Crystal, Space group, System, Method, Remark, Result
Ba2S3, Cm, -, r2SCAN+rVV10, -, formation energy per atom -1.91 eV per atom
Sc₆Ru₅Sb, Immm, -, DFT (r2SCAN), -, bare plasma frequency ω_pl 3.88 eV; RMS Fermi velocity 5.50 ×10⁵ m/s; resistivity–mean free path product (ρλ) 19.3 ×10⁻¹⁶ Ω m²; smallest intraband plasma frequency 2.48 eV; max. plasma freq. 5.57 eV; ρλ along the most favorable axis 10.5 ×10⁻¹⁶ Ω m²
FeZnGa, P-3m1, -, DFT (r2SCAN), -, net spin moment 0.00 μB per atom
SrAg₃As₂, C2/m, -, DFT (r2SCAN), -, g(E_F) 0.22 per eV per atom
Ba₄InIr₃O₁₂, C2/m, -, hybrid DFT (HSE06), -, calculated band gap 0.92 eV
Mg₂H₂O₃, P-3m1, "[11-20] axis strained by -3%, remaining dimensions unchanged", HSE06+D3, -, wavenumber of the lowest-lying optical phonon at the Brillouin zone centre (negative if imaginary) 151.8 cm⁻¹
monoclinic LuTaO₄(11-1) with a 1T'-MoTe₂(001) overlayer, -, -, r2SCAN+rVV10 with HSE06 band edges, this method failed a lab check: a barrier's change between two metals on one substrate, n-type SBH 2.66 eV; p-type SBH 3.04 eV
Nb₂S, C2/m, -, DFT (r2SCAN), -, bare plasma frequency ω_pl 2.63 eV; RMS Fermi velocity 2.92 ×10⁵ m/s; resistivity–mean free path product (ρλ) 22.5 ×10⁻¹⁶ Ω m²; smallest intraband plasma frequency 2.44 eV; max. plasma freq. 2.78 eV; ρλ along the most favorable axis 20.6 ×10⁻¹⁶ Ω m²